DFT results

Fe2Pd9Au (P4/mmm) was studied in r2SCAN, where its site moments (Fe) equals 3.56 μB.
phi-Mn3Al10 was studied in r2SCAN, where its rms displacement at 298 K (Mn, c) equals 0.063 Å, its rms displacement at 298 K (Mn, perpendicular to c) equals 0.064 Å, its rms displacement at 298 K (Al, c) equals 0.087 Å and its rms displacement at 298 K (Al, perpendicular to c) equals 0.078 Å.
Within LDA, Ba2TiSnS6 (Fm-3m) is found to have a bulk modulus of 77 GPa.
Within r2SCAN, the (10-11) facet of CrGa (R-3m, No. 166) (outermost layer 2 Ga, subsurface CrGa2 and, on the other side, outermost layer Cr, subsurface Cr2Ga) is found to have a mean surface energy of 1.43 J/m² and a mean tensile surface stress averaged over directions of 1.6 N/m.
Within r2SCAN with HSE06 band edges, B vacancy in Sr6CaHf(BO3)6 (R-3) (in the growth that favours it most) (remark: further charges may be stable) is found to have a formation energy with Fermi level at valence band top (charge +2) of 1.04 eV, a formation energy with Fermi level at valence band top (charge +1) of 1.74 eV, a formation energy with Fermi level at valence band top (charge 0) of 3.45 eV, a formation energy with Fermi level at valence band top (charge -1) of 5.84 eV, a formation energy with Fermi level at valence band top (charge -2) of 8.98 eV and a formation energy with Fermi level at valence band top (charge -3) of 12.00 eV.
Within r2SCAN, chalcopyrite-type zinc tin diphosphide is found to have a band edge's slope at 300 K (valence edge at a fixed lattice) of 0.10 meV/K, a band edge's zero point shift (valence edge at a fixed lattice) of 21 meV and a band edge's shift at 300 K (valence edge at a fixed lattice) of 40 meV.
Within r2SCAN+rVV10, melt-quenched amorphous Nb0.7Si0.22Ta0.08Ox (remark: a learned potential made the glass; the cells have voids) is found to have a mean Born charge (Nb) of 6.12 e, a mean Born charge (O) of -2.38 e, a mean Born charge (Si) of 4.05 e and a mean Born charge (Ta) of 6.16 e.
B3P2Bi (P3m1, No. 156) was studied in r2SCAN, where its density of states within about 0.4 eV of the Fermi level equals 0.077 states/eV per atom.
Within r2SCAN+U, Rb3Ce(BO3)2 (P-3m1, No. 164) is found to have a volume of 17.1 Å³/atom.
BiZrO4 (P-1, No. 2) (at 300 K) was studied in r2SCAN, where its cubic forces at classical thermal displacements percent of harmonic equals 14, its four phonon percent of heat carrying phonons scattering equals 8 and its tunnelling percent of conductivity equals 23.
Within r2SCAN+rVV10, CsAg2ReBr8 (P-1) is found to have a field gradient Vzz (Re) of 10.5 ×10²¹ V/m², a field gradient's asymmetry (Re) of 0.32, a quadrupole coupling size (Re) of 491 MHz and a highest NQR line (Re) of 145 MHz.
GeNb4Se8 (P63/mmc, No. 194) was studied in r2SCAN, where its plasma frequency equals 1.32 eV, its rms Fermi velocity equals 2.08 ×10⁵ m/s, its resistivity times mean free path equals 63.4 ×10⁻¹⁶ Ω m², its lowest plasma frequency equals 0.79 eV, its highest plasma frequency equals 1.52 eV and its resistivity times mean free path along best axis equals 49.2 ×10⁻¹⁶ Ω m².